Calculated properties

With HSE06 hybrid DFT, we obtain for HgCd6Se5Te2 (R3m) a density of 5.881 g/cm³, a mean distance to the nearest neighbour of 2.695 Å, a lattice constant a of 4.431 Å, a lattice constant c of 75.96 Å and a mean distance from the Hg site to its 4 nearest neighbours of 2.754 Å.
Calculations on V3Ni4Ga2 (P-3m1) with r2SCAN meta-GGA yield a resistivity times mean free path along worst axis of 57.0 ×10⁻¹⁶ Ω m².
Calculations on iodine on the arsenic site in As1 Ca8 I4 P3 (R-3m) with r2SCAN+rVV10 with HSE06 band edges (remark: further charges may be stable) yield a transition level above valence band (+2/+1) of 2.09 eV and a transition level below conduction band (+2/+1) of 0.17 eV.
Calculations on fluorine on the selenium site in Cd1 Se4 Zn3 (P-4m2) (2g site at (0, 0.5, 0.14), under growth conditions most favorable to the defect) with r2SCAN+rVV10 with HSE06 band edges (remark: further charges may be stable) yield a formation energy with Fermi level in mid gap of 1.15 eV.